First-principles data

r2SCAN+U predicts that Tl₂CuNiCl₆ (thallium copper nickel chloride) (space group #139) has an electron effective mass m* of 2.80 m0.

r2SCAN gives intermetallic La₂RhGa₃ (space group #8) a number of electrons in occupied 5d states per La atom of 2.1, an occupied La 5d band centre relative to EF of -2.23 eV, a number of electrons in occupied 4f states per La atom of 0.2, an occupied La 4f band centre relative to EF of -1.46 eV, a number of electrons in occupied 4d states per Rh atom of 8.3 and an occupied Rh 4d band centre relative to EF of -2.40 eV.